Computed values

Crystal; Space group; Method; Poisson's ratio (Hill); Aggregate compressional wave velocity VP [km/s]; Polycrystalline transverse sound velocity [km/s]; Debye temperature from elastic constants [K]
PdAuAgIn; Pmmm; PBEsol; 0.390; 3.798; 1.613; 211.3